Simulation summary

r2SCAN meta-GGA predicts that GaCu<sub>2</sub>SrF<sub>8</sub> (space group P-1) has an energy above hull of 103 meV/atom, a cohesive energy of 4.25 eV/atom, a states at Fermi level of 0.52 per eV per atom, an unenhanced Sommerfeld coefficient of 14.6 mJ/(mol K²) and a density of 4.53 g/cm³. r2SCAN meta-GGA predicts that WV<sub>2</sub>Nb (space group Fm-3m) has an energy above hull of 80 meV/atom, a cohesive energy of 5.94 eV/atom, a states at Fermi level of 1.26 per eV per atom, an unenhanced Sommerfeld coefficient of 11.92 mJ/(mol K²), a density of 10.48 g/cm³ and a formation energy with spin-orbit coupling of -0.002 eV/atom.